Simulation summary

Calculations on LiGdSb$_{2}$ [P4/nmm] with r2SCAN yield a total spin moment of 0.00 μB per formula unit.

Calculations on BiSnNb$_{2}$S$_{4}$ [P$\bar{3}$m1] with r2SCAN+rVV10 yield a total spin moment of 0.00 μB per formula unit.

Calculations on Nb$_{4}$FeP [P4/mcc] with PBE yield a total spin moment of 0.00 μB per formula unit.

Calculations on Sr$_{2}$CrTaO$_{6}$ [P4/mcc] with PBEsol+SOC (remark: not the ground state) yield a total spin moment of 3.00 μB per formula unit.